Calculations on Ni2MnBr6 (C2/m) with r²SCAN+U+rVV10 yield a distance to the convex hull of 8 meV atom⁻¹ and a theoretical density of 4.85 g/cm3.